Compound	Space group	Functional	Result
WSiC2	#186	PET-OMat-S (machine-learned potential)	unit cell volume (8 atoms) 93.75 Å³
CoNi3Ge2Si2	#99	SevenNet-0 (machine-learned potential)	unit cell volume (8 atoms) 99.11 Å³
ordered SrZr0.5Ti0.5O3	#12	HSE06	unit cell volume 256.9 Å³; number of atoms in the cell 20
LiZnAlAs2	#43	r2SCANh	unit cell volume (Z = 8) 775.6 Å³
BaPbSn2O6	#146	HSE06	unit cell volume (hexagonal axes, Z = 3) 497.7 Å³
Ti4C3N	#166	r²SCAN	unit cell volume (hexagonal axes, 24 atoms) 239.3 Å³; volume per atom 9.970 Å³
AsNO	#9	GGA-PBEsol	unit cell volume 180.4 Å³; number of formula units Z 4
Ti2MoB4C	R-3m	r²SCAN	unit cell volume (hexagonal axes, 48 atoms) 428.6 Å³
Na2SbNO6	#155	PET-OMat-S+D3(BJ) (machine-learned potential)	unit cell volume (hexagonal axes) 435.3 Å³; number of atoms in the cell 30; volume per atom 14.51 Å³
Ba2SrWS6	C2/m	PET-MAD-S 1.6 (machine-learned potential)	unit cell volume (20 atoms) 534.9 Å³; volume per atom 26.74 Å³
Heusler Ru2NbGa	Fm-3m	GGA-PBE	unit cell volume (Z = 4) 237.8 Å³; volume per atom 14.86 Å³
Fe4Ni5	#12	r²SCAN	unit cell volume 201.1 Å³; number of formula units Z 2; volume per atom 11.17 Å³
NaMgMn2O4	#2	r2SCAN+U	unit cell volume (8 atoms) 82.88 Å³
zincblende MgSe	#216	GGA-PBEsol	unit cell volume (8 atoms) 209.3 Å³
MnFe5Co	#8	MEAM (force field)	unit cell volume 164.1 Å³; number of formula units Z 2; volume per atom 11.72 Å³
ZnFe2S4	Fd-3m	MACE-MPA-0 (machine-learned potential)	unit cell volume 904.2 Å³; number of formula units Z 8; volume per atom 16.15 Å³